Hf2TiGeO8 (I-4) by r2SCAN+rVV10, averaged at 300 K -> average effective mass of holes 2.66 m_0